At the Eliashberg theory (on r2SCAN's linear response, with PBEsol's spin-orbit correction) level, PdBi (space group P63/mmc) (spin-orbit: if heavy) shows an isotropic Eliashberg Tc of 0.3 K, a r2SCAN superconducting critical temperature from the anisotropic Eliashberg equations with any spin–orbit coupling (SOC) correction applied of 0.3 K, an EPC constant λ of 0.44, a logarithmic moment ω_log of the Eliashberg spectral function at the r2SCAN level, after any spin-orbit correction of 8.1 meV, a r2SCAN electronic specific heat coefficient γ, including any spin-orbit correction of 2.78 mJ/(mol K²) and an intrinsic London penetration depth from r²SCAN, with any correction for spin-orbit coupling of 39 nm. When PdBi (α, P21) is measured, the superconducting temperature is 3.7 K (single crystal, tunnel diode oscillator) and the Sommerfeld coefficient is 4 mJ/(mol K²) (single crystal).